r2SCAN run on Cr₂Co₂₁B₆ (Fm-3m, #225), (1 1 1) surface plane finished: r²SCAN adsorption energy of H₂O = -0.69 eV, r²SCAN adsorption energy of NH₃ = -1.07 eV, r2SCAN adsorption energy difference (H₂O minus NH₃) = 0.386 eV
r2SCAN run on Cu₁₃Si₂ (Cmcm, #63), (0 0 1) surface plane, slab: large finished: r²SCAN adsorption energy of H₂O = -0.34 eV, r²SCAN adsorption energy of NH₃ = -0.69 eV, r2SCAN adsorption energy difference (H₂O minus NH₃) = 0.349 eV